First-principles data

Task: estimate the r²SCAN result for Fe<sub>7</sub>GaAl<sub>4</sub> in Cm.
Answer: unit-cell volume 303.8 Å³ and number of atoms in the cell 24

Q: What does r²SCAN give for alpha-Mg<sub>2</sub>C<sub>3</sub>?
A: The unit-cell volume is 125.3 Å³ and the number of atoms in the cell is 10.

Task: estimate the r²SCAN-L result for Si<sub>2</sub>CSn in Ama2.
Answer: unit-cell volume (Z = 4) 277.1 Å³

Task: estimate the PBE+D3(BJ) result for In<sub>2</sub>GaSe<sub>2</sub>S in Cm.
Answer: unit-cell volume (24 atoms) 643.5 Å³